We ran DFT-HSE06 on the Co-Ni-Ag-Ir compound CoNiAgIr (space group Pmm2) (+1% uniaxial strain parallel to [010]) and found that its calculated band gap E_g is 0.00 eV.
We ran DFT-PBEsol on CaCdGa3 (space group I-4m2) and found that its lowest optical phonon frequency at Γ (imaginary shown as negative) is 55.97 cm^-1.